Within r²SCAN, NpPd₂Au₃ [Imm2] is found to have a sizes of spin moments (with spin-orbit coupling, Np) of 3.61 μB. Li₃Ni₂PtO₆ [C2/m] was studied in r²SCAN+U, where its sizes of spin moments (with spin-orbit coupling, Ni) equals 1.58 μB, its sizes of spin moments (with spin-orbit coupling, Pt) equals 0.17 μB and its net spin moment (with spin-orbit coupling) equals 3.07 μB per formula unit. Within r²SCAN, Ra2GdNbO6 [Fm-3m] is found to have a sizes of spin moments (with spin-orbit coupling, Gd) of 6.81 μB and a net spin moment (with spin-orbit coupling) of 6.97 μB per formula unit. Ta₆Cr₃Fe₃C₂ [Imm2] was studied in r²SCAN, where its sizes of spin moments (with spin-orbit coupling, Cr) equals 0.19 μB, its sizes of spin moments (with spin-orbit coupling, Fe) equals 2.35 μB and its net spin moment (with spin-orbit coupling) equals 6.11 μB per formula unit. Within r²SCAN+U, Ra2VSi2O8 [P4bm] is found to have a sizes of spin moments (with spin-orbit coupling, V) of 0.72 μB. Within r²SCAN+U, TlNiAsO₄ [R3̄] is found to have a sizes of spin moments (with spin-orbit coupling, Ni) of 1.71 μB. Ba₂FeTeO₆ [C2/m] was studied in r²SCAN+U, where its sizes of spin moments (with spin-orbit coupling, Fe) equals 3.39 μB. Within r²SCAN, Ta₂MnPd₉ [P4/mmm] is found to have a sizes of spin moments (with spin-orbit coupling, Mn) of 4.33 μB. Within r²SCAN+rVV10, Ca6RhBi2 [P-62m] is found to have a sizes of spin moments (with spin-orbit coupling, Rh) of 0.19 μB and a net spin moment (with spin-orbit coupling) of 1.57 μB per formula unit. Pd₃Pt [I4/mmm] was studied in r²SCAN, where its sizes of spin moments (with spin-orbit coupling, Pd) equals 0.31 μB, its sizes of spin moments (with spin-orbit coupling, Pt) equals 0.39 μB and its net spin moment (with spin-orbit coupling) equals 1.27 μB per formula unit. Within r²SCAN, TaCrFe4 [P-3m1] is found to have a sizes of spin moments (with spin-orbit coupling, Ta) of 0.29 μB, a sizes of spin moments (with spin-orbit coupling, Cr) of 3.46 μB and a net spin moment (with spin-orbit coupling) of 5.30 μB per formula unit. Within r²SCAN+rVV10, Yb(OH)₂Cl [Pnma] is found to have a sizes of spin moments (with spin-orbit coupling, Yb) of 0.86 μB. Within r²SCAN, Gd₂US₅ [Pnma] is found to have a sizes of spin moments (with spin-orbit coupling, Gd) of 6.96 μB, a sizes of spin moments (with spin-orbit coupling, U) of 1.72 μB and a net spin moment (with spin-orbit coupling) of 1.88 μB per formula unit. Within r²SCAN+U, BaFeTeO₆ [P312] is found to have a sizes of spin moments (with spin-orbit coupling, Fe) of 3.41 μB and a net spin moment (with spin-orbit coupling) of 4.00 μB per formula unit. YbPuO4 [R-3m] was studied in r²SCAN, where its sizes of spin moments (with spin-orbit coupling, Yb) equals 0.84 μB, its sizes of spin moments (with spin-orbit coupling, Pu) equals 2.70 μB and its net spin moment (with spin-orbit coupling) equals 1.98 μB per formula unit. Within r²SCAN, W₂Mn₂₁C₆ [Fm3̄m] is found to have a sizes of spin moments (with spin-orbit coupling, W) of 0.36 μB and a net spin moment (with spin-orbit coupling) of 14.95 μB per formula unit. Pb₂MgPuO₈ [Cmmm] was studied in r²SCAN, where its sizes of spin moments (with spin-orbit coupling, Pu) equals 1.84 μB. La2NpZrN4 [P2/m] was studied in r²SCAN, where its sizes of spin moments (with spin-orbit coupling, Np) equals 2.46 μB. Ni₃Rh₂Ir₂ [C2/m] was studied in r²SCAN, where its sizes of spin moments (with spin-orbit coupling, Rh) equals 0.30 μB, its sizes of spin moments (with spin-orbit coupling, Ir) equals 0.22 μB and its net spin moment (with spin-orbit coupling) equals 2.63 μB per formula unit. Within r²SCAN+rVV10, HgFe₂S₂ [I4/mmm] is found to have a sizes of spin moments (with spin-orbit coupling, Fe) of 2.90 μB. RbNa₂PuI₆ [R3] was studied in r²SCAN+rVV10, where its sizes of spin moments (with spin-orbit coupling, Pu) equals 4.76 μB and its net spin moment (with spin-orbit coupling) equals 4.87 μB per formula unit. Mn₂Pd₃Sb [P3̄m1] was studied in r²SCAN, where its sizes of spin moments (with spin-orbit coupling, Mn) equals 4.20 μB and its net spin moment (with spin-orbit coupling) equals 4.35 μB per formula unit. Ti₄NbBi₄ [I4/m] was studied in r²SCAN, where its sizes of spin moments (with spin-orbit coupling, Ti) equals 0.45 μB, its sizes of spin moments (with spin-orbit coupling, Nb) equals 0.21 μB and its net spin moment (with spin-orbit coupling) equals 1.89 μB per formula unit. UBrF2 [Cmcm] was studied in r²SCAN+U, where its sizes of spin moments (with spin-orbit coupling, U) equals 2.47 μB and its net spin moment (with spin-orbit coupling) equals 2.90 μB per formula unit. Within r²SCAN+U, Ce₂U₃O₁₀ [P1̄] is found to have a sizes of spin moments (with spin-orbit coupling, Ce) of 0.54 μB and a net spin moment (with spin-orbit coupling) of 5.64 μB per formula unit. Within r²SCAN, K2CaNpF8 [I-4m2] is found to have a sizes of spin moments (with spin-orbit coupling, Np) of 2.53 μB and a net spin moment (with spin-orbit coupling) of 2.88 μB per formula unit. Within r²SCAN, Ni₂PtCu [I4/mmm] is found to have a sizes of spin moments (with spin-orbit coupling, Ni) of 0.75 μB, a sizes of spin moments (with spin-orbit coupling, Pt) of 0.29 μB and a net spin moment (with spin-orbit coupling) of 1.67 μB per formula unit. YbOsO₃ [Cmcm] was studied in r²SCAN, where its sizes of spin moments (with spin-orbit coupling, Yb) equals 0.46 μB, its sizes of spin moments (with spin-orbit coupling, Os) equals 0.61 μB and its net spin moment (with spin-orbit coupling) equals 0.51 μB per formula unit. Within r²SCAN, TiPdSb [F4̄3m] is found to have a sizes of spin moments (with spin-orbit coupling, Ti) of 0.88 μB. MgMn₃Te₄ [P4̄m2] was studied in r²SCAN+rVV10, where its sizes of spin moments (with spin-orbit coupling, Mn) equals 4.34 μB. ScMnPt₂ [I4/mmm] was studied in r²SCAN, where its sizes of spin moments (with spin-orbit coupling, Mn) equals 4.15 μB, its sizes of spin moments (with spin-orbit coupling, Pt) equals 0.16 μB and its net spin moment (with spin-orbit coupling) equals 4.49 μB per formula unit. Within r²SCAN, CrPt₂Cu [Pmmm] is found to have a sizes of spin moments (with spin-orbit coupling, Cr) of 2.93 μB.